First-principles data

## tetragonal ZnAu2Ni (space group P4/mmm)
vdW-DF-C09 results
conventional cell volume (4 atoms): 58.31 Å³

## rhombohedral InZnSbTe (space group R3m)
DFT-LDA results
volume of the conventional unit cell (hexagonal axes): 372.9 Å³
number of atoms in the cell: 12

## AgAu5In2 (space group I4/mmm)
SOGGA results
cell volume V: 282.0 Å³
number of formula units Z: 2

## Mg5S2Te3 (space group I-4m2)
r2SCAN+D3(BJ) results
conventional cell volume: 563.4 Å³
number of atoms in the cell: 20

## orthorhombic PdMg2Gd (space group Cmcm)
DFT (PBE) results
unit cell volume (Z = 4): 361.9 Å³

## monoclinic ZrHfS3 (space group C2/m)
r2SCAN meta-GGA results
cell volume (20 atoms): 403.8 Å³

## BaSrCdTe3 (space group Pnma)
r2SCAN+rVV10 results
unit-cell volume: 861.8 Å³
number of atoms in the cell: 24
volume per atom: 35.91 Å³

## Au4B4TeSSe6 (space group P1)
HSE06 hybrid DFT results
unit cell volume (16 atoms): 303.5 Å³